compound; symmetry; lab value; method; remark; result
double perovskite barium magnesium tungstate; Fm-3m, cubic; -; DFT (r2SCAN); -; "mass density 7.21 g/cm3; energy above the lowest-energy combination of other phases -54 meV/atom; energy of cohesion 6.08 eV atom⁻¹"
Co3Ir; C2/m; -; DFT (r2SCAN); -; "mass density 12.91 g/cm3; energy of cohesion 5.29 eV atom⁻¹; DOS(E_F) 0.78 per eV per atom"
Nb4Ru4CN3; Amm2; -; DFT (r2SCAN); -; "mass density 9.543 g/cm3; ⟨d_NN⟩ 2.091 Å"
amorphous Co0.8P0.2; -; -; DFT (r2SCAN); a learned potential made the glass; ρ 8.12 g/cm3
amorphous Si79Al21 oxynitride with 27% N; -; -; r2SCAN+rVV10; a learned potential made the glass; ρ 2.56 g/cm3
amorphous Zn62Ge30In8 oxide; -; -; r2SCAN+rVV10; a learned potential made the glass; ρ 5.23 g/cm3
amorphous In2O3-SnO2-GeO2 (38.9 mol% In2O3 and 11.1 mol% GeO2, balance SnO2); -; -; r2SCAN+rVV10; a learned potential made the glass; "ρ 6.659 g/cm3; modulus of elasticity 113.158 GPa; mean cation coordination number 5.679; avg. bond length 2.104 Å; energy of formation -1.780 eV atom⁻¹"
Fe6RuRh; Pmma, orthorhombic; -; DFT (r2SCAN); -; "mass density 9.07 g/cm3; energy above the lowest-energy combination of other phases 86 meV/atom; energy of cohesion 4.96 eV atom⁻¹; DOS(E_F) 0.73 per eV per atom"
CaAuSb; P63/mmc, hexagonal; -; DFT (r2SCAN); -; "mass density 7.75 g/cm3; energy of cohesion 3.60 eV atom⁻¹; DOS(E_F) 0.035 per eV per atom"
Ti4IrAg; P4/mmm, tetragonal; -; DFT (r2SCAN); -; "mass density 8.350 g/cm3; ⟨d_NN⟩ 2.751 Å; lattice parameter a 3.015 Å; lattice parameter c 10.76 Å; ⟨d⟩ from the Ag site to its 12 NNs 2.937 Å"
RbAu; Fm-3m; RbAu (CsCl type, Pm-3m): density 6.78 g/cm³; DFT (r2SCAN); -; "mass density 5.57 g/cm3; energy above the lowest-energy combination of other phases 79 meV/atom; energy of cohesion 2.33 eV atom⁻¹"
HgZn5; P-62m, hexagonal; -; DFT (r2SCAN); -; "mass density 9.201 g/cm3; ⟨d_NN⟩ 2.695 Å; lattice parameter a 5.085 Å; lattice parameter c 4.251 Å; ⟨d⟩ from the Hg site to its 12 NNs 2.889 Å"